First-principles data

With DFT (r2SCAN), we obtain for the (103) face of Re2TcO7 [I-4m2] a surface energy σ of 0.99 J/m².